First-principles data

r2SCAN gives MgNi2Ir [Cmmm] a ρλ along the worst axis of 9.01 ×10⁻¹⁶ Ω m².

r2SCAN gives YCoRuB2 [I-4m2] a ρλ along the worst axis of 54.5 ×10⁻¹⁶ Ω m².

r2SCAN gives MgCoGe [Pnma] a ρλ along the worst axis of 50.4 ×10⁻¹⁶ Ω m².

r2SCAN gives RhIr2Cu [P4mm] a ρλ along the worst axis of 9.13 ×10⁻¹⁶ Ω m².

r2SCAN predicts that NbMnAl [Imma] has a ρλ along the worst axis of 53.7 ×10⁻¹⁶ Ω m².

r2SCAN predicts that NiRhCu4 [P4/mmm] has a ρλ along the worst axis of 11.5 ×10⁻¹⁶ Ω m² and a spin polarization of the current of 22 %.

r2SCAN predicts that orthorhombic NiGe [Pnma] has a ρλ along the worst axis of 16.5 ×10⁻¹⁶ Ω m².

r2SCAN gives Hf2V3Ga [R-3m] a ρλ along the worst axis of 12.0 ×10⁻¹⁶ Ω m² and a spin polarization of the current of 7 %.

r2SCAN predicts that Ba3ScZr2O9 [P-3m1] has a ρλ along the worst axis of 53.9 ×10⁻¹⁶ Ω m² and a spin polarization of the current of -100 %.

r2SCAN gives MgMn2Pt3 [P4/mmm] a ρλ along the worst axis of 29.1 ×10⁻¹⁶ Ω m².

r2SCAN predicts that BaPd5P2 [Immm] has a ρλ along the worst axis of 30.8 ×10⁻¹⁶ Ω m².

r2SCAN gives Cu3Sn [Cmcm] a ρλ along the worst axis of 14.4 ×10⁻¹⁶ Ω m².

r2SCAN gives Ba2Pt6ZnAs [C2/m] a ρλ along the worst axis of 57.7 ×10⁻¹⁶ Ω m².

r2SCAN+U gives Ni2O(PO4) [Pnma] a ρλ along the worst axis of 182 ×10⁻¹⁶ Ω m² and a spin polarization of the current of 100 %.

r2SCAN+rVV10 predicts that ordered Ta4.5Nb0.5Se0.5S1.5 [P4mm] has a ρλ along the worst axis of 54.8 ×10⁻¹⁶ Ω m².

r2SCAN gives VFeB4 [P6/mmm] a ρλ along the worst axis of 107 ×10⁻¹⁶ Ω m².

r2SCAN predicts that ScMgZn17 [R3m] has a ρλ along the worst axis of 19.4 ×10⁻¹⁶ Ω m².

r2SCAN predicts that Y4CPSe2 [P2/m] has a ρλ along the worst axis of 31.2 ×10⁻¹⁶ Ω m².

r2SCAN predicts that HfZrPt [Pnma] has a ρλ along the worst axis of 45.0 ×10⁻¹⁶ Ω m².

r2SCAN gives Ba2AgZn2 [Amm2] a ρλ along the worst axis of 22.3 ×10⁻¹⁶ Ω m².

r2SCAN predicts that TiV3Ga2C2 [P3m1] has a ρλ along the worst axis of 33.0 ×10⁻¹⁶ Ω m².

r2SCAN gives Ca3Au4Ge2 [C2/m] a ρλ along the worst axis of 32.6 ×10⁻¹⁶ Ω m².

r2SCAN predicts that Y3S2 [R-3c] has a ρλ along the worst axis of 72.3 ×10⁻¹⁶ Ω m².

r2SCAN predicts that Ta5Nb4Mo [P4/mmm] has a ρλ along the worst axis of 8.01 ×10⁻¹⁶ Ω m².